In experiments on Ag2WO4 (phase not stated), the formation enthalpy is -221.2 kcal/mol (298 K). At the r2SCAN, corrected for spin-orbit coupling level, γ-Ag$_2$WO$_4$ [Fd$\bar{3}$m] shows a formation energy of -1.38 eV/atom.
At the r2SCAN+rVV10 and r2SCAN level, Ba$_3$AlP$_3$ [Cmce] shows an electron Frohlich coupling of 1.54, an electron polaron binding of 44 meV, an electron polaron mass of 0.99 m_e, a hole Frohlich coupling of 1.75, a hole polaron binding of 50 meV and a hole polaron mass of 1.3 m_e.
According to r²SCAN, BaGaAl [Cm] has a calculated band gap of 0.00 eV.
At the r²SCAN level, K$_3$Cu$_2$MgF$_9$ [P4/mmm] shows a magnetisation of 0.12 T and a spin polarisation at Fermi level of -100 %.
According to r²SCAN, RbNa2MnO4 [I-4] has a formation energy of -1.79 eV/atom.
At the r2SCAN+rVV10 level, AgPSe$_4$ [P$\bar{1}$] shows an elastic constant (C24) of 6.0 GPa, an elastic constant (C25) of -7.0 GPa, an elastic constant (C26) of -6.8 GPa, an elastic constant (C34) of 5.2 GPa, an elastic constant (C35) of -8.8 GPa and an elastic constant (C36) of -10.0 GPa.
According to PBEsol+DMFT, the neutral V$_{O}$ defect in CdCoC$_2$O$_6$ [R$\bar{3}$] (40-atom simulation cell) has a largest lasting moment of a d shell in the paramagnet of 2.914 μB and a largest instantaneous moment of a d shell of 2.932 μB.
At the HSE06 level, half-Heusler YPtSb (311) (top layer half a plane of Y, then Pt, from the bulk band edges) shows a surface electron affinity of 2.64 eV.
At the r²SCAN level, Ga$_3$AlN$_4$ [Pmn2$_1$] shows a bulk modulus of 201 GPa.
At the PBEsol level, hcp Pt [P63/mmc] (remark: doubtful) shows a mean Fermi velocity of 3.499 10⁵ m/s.
According to r²SCAN, GdCoSi$_3$ [I4mm] has a colour CIELAB (L*) of 79, a colour CIELAB (a*) of -1, a colour CIELAB (b*) of 1 and a colour CIELAB (C*) of 1.
According to r²SCAN, InAl$_3$P$_2$As$_2$ [R3m] (-1% (0001) biaxial strain) has a lowest optical phonon at the zone centre (negative if imaginary) of 53.91 cm⁻¹, a mean electronic relative permittivity of 8.250, a long-wavelength refractive index (mean over directions) of 2.872 and a birefringence (extraordinary less ordinary index) of 0.049.
According to a fit to the RPA's screening (on r2SCAN's bands), Ba$_2$S$_3$ [P2$_1$/c] has an inverse range of the screening of 1.21 Å⁻¹.
At the r2SCAN + SOC level, KCuGa$_2$Cl$_8$ [P$\bar{3}$] shows a valence spin splitting of 0.00 meV, a valence spin splitting coefficient α of 0.00 eV Å, a conduction spin splitting of 0.00 meV and a conduction spin splitting coefficient α of 0.00 eV Å.
According to r²SCAN, Y$_3$Mg$_3$ZnAl$_2$ [P$\bar{6}$2m] has a unscreened plasma energy of free electrons of 2.60 eV, a least unscreened plasma energy over polarisations of 1.87 eV, a lowest plasmon of 12.43 eV, a plasmonic quality −ε1/ε2 at 633 nm of 0.28, a sunlight absorbed by an opaque piece of 38 % and a daylight through a 10 nm film of 22 %.
According to r²SCAN, Sc$_6$Ni$_2$Au [Immm] has a mean Bader charge (Sc) of 1.18 e, a mean Bader charge (Ni) of -2.08 e and a mean Bader charge (Au) of -2.90 e.